## Y2CuInS4 (Cmcm), at 300 K
r2SCAN results
median free path (heat carriers): 3.8 nm
median speed (heat carriers): 1.6 km/s
median lifetime (heat carriers): 2.5 ps

## Ni3AuIn2 (P6/mmm)
r2SCAN results
volume: 16.7 Å³ per atom